formula	symmetry	functional	result
FeCoPt	Cmcm	PBEsol	volume of the conventional unit cell (12 atoms) 149.5 Å³
Bi3SbTe6	Cm	PBEsol+D3(BJ)	volume of the conventional unit cell 639.3 Å³; number of formula units Z 2
SiGe7	Pmm2	PBE	volume of the conventional unit cell 187.9 Å³; number of atoms in the cell 8
YTh3	C2/m	r²SCAN	volume of the conventional unit cell 257.5 Å³; number of atoms in the cell 8
Cu2Mn3O8	C2/m	r²SCAN+rVV10	volume of the conventional unit cell 257.1 Å³; number of formula units Z 2; volume per atom 9.890 Å³
ZnPSe2S	P-1	r²SCAN+D4	volume of the conventional unit cell (10 atoms) 219.5 Å³
ZrSeTe	P-3m1	r²SCAN+D3(BJ)	volume of the conventional unit cell (Z = 2) 168.1 Å³
copper aluminum sulfide	P4_2/m	PET-OMAD-S (machine-learned potential)	volume of the conventional unit cell (8 atoms) 179.8 Å³
scheelite-type barium tungsten oxide	I4_1/a	MACE-MPA-0 (machine-learned potential)	volume of the conventional unit cell (24 atoms) 423.4 Å³; volume per atom 17.64 Å³
Bi4Se3S3	Pmc2_1	r²SCAN+rVV10	volume of the conventional unit cell (20 atoms) 531.8 Å³
Tl2TeCl6	Fm-3m	LDA	volume of the conventional unit cell (36 atoms) 915.3 Å³
IrSi	P213	PBE	volume of the conventional unit cell 108.9 Å³; number of atoms in the cell 8; volume per atom 13.62 Å³
Cu2MgO4	P4_2/m	r²SCAN	volume of the conventional unit cell (Z = 2) 163.7 Å³
HfTiNbN3	P3m1	MACE-MPA-0 (machine-learned potential)	volume of the conventional unit cell 64.59 Å³; number of formula units Z 1; volume per atom 10.76 Å³
Ag40Au15Hg	P1	r²SCAN	volume of the conventional unit cell (Z = 1) 976.6 Å³; volume per atom 17.44 Å³
TaIrGe	P-62m	PET-OMat-S (machine-learned potential)	volume of the conventional unit cell (9 atoms) 142.3 Å³
LaIrCoSi2	I-4m2	MACE-MPA-0 (machine-learned potential)	volume of the conventional unit cell 169.9 Å³; number of formula units Z 2
Lu4Se5S	Pm	HSE06	volume of the conventional unit cell 274.8 Å³; number of formula units Z 1
CoNi2In3	P4/mmm	r²SCAN	volume of the conventional unit cell 91.20 Å³; number of formula units Z 1
B2 TiRu	Pm-3m	r²SCAN	volume of the conventional unit cell (2 atoms) 28.92 Å³; volume per atom 14.46 Å³
Ta2IrAl3	P6_3/mmc	r²SCAN	volume of the conventional unit cell 183.1 Å³; number of atoms in the cell 12; volume per atom 15.26 Å³
TaAg2Cu3	P4mm	r²SCAN	volume of the conventional unit cell (6 atoms) 86.83 Å³; volume per atom 14.47 Å³
Sr2HfTiO6	Pmm2	PET-OMat-S (machine-learned potential)	volume of the conventional unit cell 133.8 Å³; number of formula units Z 1; volume per atom 13.38 Å³
CoFeO2(OH)2	P2_1/c	r²SCAN+rVV10	volume of the conventional unit cell 118.4 Å³; number of formula units Z 2